Simulation summary

HSE06+SOC gives ZnSiSb₂ (space group I-42d) a relaxation-time-normalized electrical conductivity of the undoped crystal parallel to the a axis at 600 K of 0.00031 ×10¹⁸ per Ω m s, a relaxation-time-normalized electrical conductivity of the undoped crystal parallel to the a axis at 900 K of 0.018 ×10¹⁸ per Ω m s, a ratio of c-axis electrical conductivity to relaxation time at 600 K without doping of 0.00034 ×10¹⁸ per Ω m s and a ratio of c-axis electrical conductivity to relaxation time at 900 K without doping of 0.019 ×10¹⁸ per Ω m s.